With DFT (PBEsol), we obtain for MgCo4Ga3 (11-20) (R-3m) (slab thickness = 8.1 Å) a mean distance to the nearest neighbour of 2.415 Å, a distance between the film's outermost nuclei of 6.936 Å and a shortest distance between two atoms of 2.367 Å.

Calculations on 1T-LiVS2 with r2SCAN meta-GGA yield a states at the Fermi level of 0.11 per eV per atom.

Calculations on VTcO4 (I4_1md) with a test of r2SCAN's magnetic order (no splitting calculated) (remark: not an altermagnet) yield a mean altermagnetic splitting in HSE06 of 0.000 eV.

With r2SCAN+rVV10, we obtain for BaCuScSe3 (P2_1/m) a hole mass (along b) of 0.39 m_e, a hole mass (at 11° from [101]) of 1.9 m_e and a hole mass (at 6° from [10−1]) of 8.6 m_e.

Calculations on Na4HgSb2 (R-3m) with r2SCAN+rVV10 yield a volume of 33.0 Å³ per atom.

With r2SCAN+rVV10, we obtain for a-ZnO–SnO2–Al2O3–Ga2O3 (55.1 mol% ZnO, 32.6 mol% SnO2, 6.7 mol% Al2O3, 5.6 mol% Ga2O3) (remark: a learned potential made the glass; this method failed its lab check; its conductivities tend to be low) a Allen-Feldman thermal conductivity (600 K) of 0.881 W/(m K).

Calculations on substitutional Cr on the Ga site in Ag2InGaS4 (I-4) with r2SCAN with HSE06 band edges (remark: further charges may be stable) yield a zero phonon line (electron capture at charge +1) of 1.02 eV, a relaxation energy (electron capture at charge +1) of 0.35 eV, a mean phonon energy (electron capture at charge +1) of 34 meV, a lower bound on the Huang Rhys factor (electron capture at charge +1) of 10.5, a classical barrier to nonradiative capture (electron capture at charge +1) of 0.32 eV and an emission peak if radiative (electron capture at charge +1) of 0.67 eV.

Calculations on Mg2CoPN4 (I-42m) with r2SCAN meta-GGA yield a largest spin moment on one atom of 2.748 μB.

Calculations on CaBiO3 (R3) with r2SCAN meta-GGA yield a largest shear thickness coupling k2 of 7.5 %, a largest clamped film e31f of 1.03 C/m² and a largest harvesting figure of 4.7 GPa.

Calculations on HfZr3STe7 (P3m1) (pressurized to 6 GPa) with DFT (PBEsol) yield a density of states within about 0.4 eV of the Fermi level of 0.341 states/eV per atom.

Calculations on Na2Zn2SbAs (P-4m2) with AM05+SOC yield a calculated band gap of 0.00 eV.

Calculations on SnPb3STe2Se (Pm) with DFT-LDA (remark: doubtful: it includes the strain energy of another functional's geometry) yield an energy of mixing from SnPb3STe3 and SnPb3SSe3 in the Pmm2 structure of 4.829 meV/atom.

Calculations on TiTa4 (R-3m) with HISS yield a bulk modulus of 193 GPa.

With r2SCAN meta-GGA, we obtain for TaW2Mo8 (C2/m) a states at Fermi level with spin-orbit coupling of 0.44 per eV per atom.

With r2SCAN+rVV10, we obtain for BaSn3S4 (Pm) a volume of 26.4 Å³ per atom.

Calculations on GaAlSe3 (Cc) (T = 600 K) with r2SCAN+rVV10 yield a cubic forces at classical thermal displacements percent of harmonic of 25, a four phonon percent of heat carrying phonons scattering of 14 and a tunnelling percent of conductivity of 4.